Simulation summary

r2SCAN predicts that MnNiRhGe (I-4m2) has a states at the Fermi level of 0.38 per eV per atom.
r2SCAN predicts that Pt2Ga (Pnma) has a states at the Fermi level of 0.37 per eV per atom.
r2SCAN predicts that ZrTiCS (P-3m1) has a states at the Fermi level of 0.19 per eV per atom.
r2SCAN predicts that Cu5Zn2 (C2/c) has a states at the Fermi level of 0.24 per eV per atom.
r2SCAN predicts that SrLaPt4 (F-43m) has a states at the Fermi level of 0.75 per eV per atom.
r2SCAN gives MgCu14Si (Amm2) a states at the Fermi level of 0.31 per eV per atom.
r2SCAN predicts that MgAg6Al2 (P42/mnm) has a states at the Fermi level of 0.25 per eV per atom.
r2SCAN gives TiMnIr6 (P4/mmm) a states at the Fermi level of 0.80 per eV per atom.
r2SCAN predicts that Pt2RhAl (Fmmm) has a states at the Fermi level of 0.58 per eV per atom.
r2SCAN predicts that VRh4Pt2 (C2/m) has a states at the Fermi level of 0.89 per eV per atom.
r2SCAN gives Ti3NbZn (C2/m) a states at the Fermi level of 0.91 per eV per atom.
r2SCAN predicts that MgMnRh4Ga2 (P4/mmm) has a states at the Fermi level of 0.41 per eV per atom.
r2SCAN predicts that VCu5Al2 (P4/mmm) has a states at the Fermi level of 0.20 per eV per atom.
r2SCAN gives AgZnAl2 (P4mm) a states at the Fermi level of 0.35 per eV per atom.
r2SCAN gives CaScPdPt (F-43m) a states at the Fermi level of 0.52 per eV per atom.
r2SCAN gives Ca2YPt3 (Cmmm) a states at the Fermi level of 0.38 per eV per atom.
r2SCAN predicts that NaPtF6 (R-3) has a states at the Fermi level of 0.33 per eV per atom.
r2SCAN predicts that Ni4Cu4Zn (I4/mmm) has a states at the Fermi level of 0.55 per eV per atom.
r2SCAN gives Ca2AlRhO6 (C2/m) a states at the Fermi level of 0.32 per eV per atom.
r2SCAN gives Mg2Au3Ga2 (C2/m) a states at the Fermi level of 0.24 per eV per atom.
r2SCAN gives La2CoInSn (P4/mmm) a states at the Fermi level of 0.58 per eV per atom.
r2SCAN predicts that Ag3Ga (Pmmn) has a states at the Fermi level of 0.31 per eV per atom.
r2SCAN predicts that Zr3Fe8Al (R3m) has a states at the Fermi level of 0.47 per eV per atom.
r2SCAN gives Ac4AgO7 (C2/m) a states at the Fermi level of 0.052 per eV per atom.
r2SCAN predicts that Zr3FeIr2 (Cmmm) has a states at the Fermi level of 0.65 per eV per atom.
r2SCAN predicts that Ag2Au3Zn8 (C2/m) has a states at the Fermi level of 0.23 per eV per atom.
r2SCAN predicts that Pd2Pt4Cu3 (P3m1) has a states at the Fermi level of 0.84 per eV per atom.
r2SCAN predicts that V6Ge2P (P-62m) has a states at the Fermi level of 0.71 per eV per atom.
r2SCAN gives SrCa2Ga (Pnma) a states at the Fermi level of 0.47 per eV per atom.
r2SCAN gives Ti8CoAg3 (P4/mmm) a states at the Fermi level of 0.53 per eV per atom.
r2SCAN+rVV10 predicts that VHSe (P21/m) has a states at the Fermi level of 0.14 per eV per atom.
r2SCAN gives HfNb2Si2 (P4/mbm) a states at the Fermi level of 0.21 per eV per atom.